DFT results

Sr3La3ScTe8 (R-3m); r²SCAN+rVV10; R at λ = 450 nm 31 %; R at λ = 550 nm 22 %; R at λ = 633 nm 17 %; R at λ = 650 nm 16 %
La2GaAl2Si (P-6m2); r2SCAN; R at λ = 450 nm 47 %; R at λ = 550 nm 48 %; R at λ = 633 nm 50 %; R at λ = 650 nm 50 %